First-principles data

- barium uranium silver sulfide (Ba2UAg2S5) in C2/m, no. 12: PET-OMat-S+D3(BJ) (machine-learned potential) unit cell volume 495.0 Å³, number of formula units Z 2
- sodium chloride (NaCl) in P42/mnm, no. 136: DFT-PBE volume of the unit cell (8 atoms) 255.5 Å³, volume per atom 31.94 Å³